{"compound": "tetragonal titanium dodecaberyllide", "method": "DFT (r2SCAN)", "elastic constant C66 [GPa]": 122}